Calculated properties

compound & functional & remark & effective work function [eV] \\
\hline
a-ZrO₂ with a crystalline Ti metal gate, with 2 interfacial O atoms per nm² & r²SCAN & a learned potential made the glass; this method failed its lab check & 3.681 \\
a-ZrO₂ with a Tl₃Al metal gate & r²SCAN & a learned potential made the glass; this method failed a lab check: effective work function on HfO₂ & 3.722 \\
Pd on amorphous HfSiO4 & r²SCAN & a learned potential made the glass; this method failed a lab check: effective work function on HfO₂ & 5.349 \\
a-HfO₂ with a Ru metal gate & r²SCAN & a learned potential made the glass; this method failed a lab check: effective work function on HfO₂ & 4.47 \\